Computed values

calcite-type aluminium orthoborate (space group R3̄c), temperature: 300 by Boltzmann equation in r²SCAN → orientation-averaged phonon thermal conductivity at room temperature from r²SCAN Boltzmann transport calculations 45.07 W/m·K, lattice thermal conductivity along the least conductive direction at room temperature (BTE, r2SCAN) 43.07 W/m·K, ratio of maximum to minimum directional lattice thermal conductivity at room temperature from the Boltzmann transport equation with the r2SCAN functional 1.07, average frequency-normalised phonon linewidth at room temperature (Boltzmann transport, r2SCAN) 0.54 %, coherence fraction κ_C/(κ_P + κ_C) at room temperature from r2SCAN BTE calculations 0.99 %